Computed values

| Crystal | Space group | Theory | Result |
|---|---|---|---|
| K2BaCaSb2 | Pmc21 | r2SCAN+rVV10 | NN Ca–Sb separation 3.11 Å; NN Ba–Sb separation 3.47 Å; NN K–Sb separation 3.47 Å |
| LaRhSb2 | P4/nmm | PBEsol | near-Fermi-level density of states (DOS, window half-width ≈ 0.2 eV) 0.701 states/eV per atom; shear modulus (VRH average) 38.87 GPa; VRH-averaged elastic modulus E 100.1 GPa; elastic tensor component C11 127.5 GPa; elastic tensor component C12 51.08 GPa; elastic tensor component C13 64.14 GPa |